Computed values

| Compound | Symmetry | Method | Mean force-constant self-term for Zr [N/m] | Mean force-constant self-term for Ir [N/m] | Mean force-constant self-term for B [N/m] |
|---|---|---|---|---|---|
| Ir3ZrB4 | P63/m | r2SCAN | 232 | 272 | 170 |